DFT results

| formula | space group | system | theory | remark | result |
|---|---|---|---|---|---|
| Mg2GeO4 | Pnma, no. 62 | for T = 600 K | r²SCAN | - | phonon frequency at which cumulative κ_lat reaches 50% of the total 88 1/cm; phonon frequency at which cumulative κ_lat reaches 90% of the total 204 1/cm |
| K2AgAs3Se6 | P21/c | N on Se's site, site 4e at 0.22 0.09 0.92 | r2SCAN+rVV10 with HSE06 band edges | - | zero-phonon line (ZPL) for electron capture at q = 0 1.52 eV; Franck–Condon shift for electron capture at charge 0 0.16 eV; ⟨ħω⟩ (e⁻ capture, initial q = 0) 26 meV; lower bound on the HR factor for electron capture at charge 0 6.0; configuration-coordinate crossing-point barrier for electron capture by the 0 charge state 2.88 eV; peak emission energy Eem for electron capture at charge 0 (if radiative) 1.36 eV |
| PdCrSnO6 | P42nm, no. 102 | - | r2SCAN and PBEsol+U | - | strongest IR peak position 533 1/cm; infrared intensity IIR of the strongest IR-active phonon 2643 km/mol; sum of IR intensities 10051 km/mol; frequency of the highest polar LO mode 746 1/cm |
| Rb2SrCdBi2 | P-4m2, no. 115 | - | r²SCAN | - | average electron effective mass 0.08 m₀ |
| TiCu2Au | F-43m | - | r²SCAN | - | lightness in the CIE L*a*b* color space 73; CIELAB red-green coordinate a* 4; b* -3; CIE 1976 a,b chroma 5 |
| CoAl2Si2 (010) surface | C2/m, no. 12 | 3.7 Å thick film | r²SCAN | - | surface energy γ 1.53 J m-2 |
| Ba2Cu2Cd2S5 | C2/m, no. 12 | point defect Cd_Ba | r2SCAN with HSE06 band edges | - | ZPL (h⁺ capture at q = -1) 1.63 eV; Franck–Condon shift for hole capture at charge -1 0.57 eV; average phonon energy ⟨ħω⟩ for hole trapping at a defect of charge -1 20 meV; lower bound to the Huang-Rhys S factor for hole capture at a centre in charge state -1 28.5; classical NMP hole-capture barrier (initial charge state -1) 0.49 eV; emission peak energy for radiative hole capture in charge state -1 1.06 eV |
| CdBeS2 | I-42d, no. 122 | point defect Al_Be, at the chemical potential limit most favorable to the defect | r2SCAN with HSE06 band edges | - | E_f(q = +1, EF = E_VBM) -2.07 eV; E_f(q = 0, EF = E_VBM) 1.41 eV; E_f(q = -1, EF = E_VBM) 4.98 eV |
| zinc-blende CdTe | F-43m | Te on Cd's site | r2SCAN+rVV10 with HSE06 band edges | - | zero-phonon line (ZPL) for electron capture at q = +1 1.09 eV; Franck–Condon shift for electron capture at charge +1 0.39 eV; ⟨ħω⟩ (e⁻ capture, initial q = +1) 13 meV; configuration-coordinate crossing-point barrier for electron capture by the +1 charge state 0.32 eV; peak emission energy Eem for electron capture at charge +1 (if radiative) 0.71 eV; PL FWHM (300 K, electron capture, initial charge +1) 0.34 eV |
| La5Te5S2 | C2/m, no. 12 | - | r2SCAN+rVV10 | - | average QTAIM atomic volume of La 23.4 Å3; average QTAIM atomic volume of Te 43.1 Å3; average QTAIM atomic volume of S 33.1 Å3 |
| Ca2TiO4 | Pnma | Ca vacancy, site 4a at 0 0 0, in the growth that favours it most | r2SCAN with HSE06 band edges | further charges may be stable | E_f(q = +2, EF = E_VBM) 3.59 eV; E_f(q = -1, EF = E_VBM) 5.74 eV; E_f(q = -2, EF = E_VBM) 7.82 eV |
| Fe2Bi2O7 | C2/m, no. 12 | - | r²SCAN | doubtful | cell volume per atom 15.1 Å3/atom |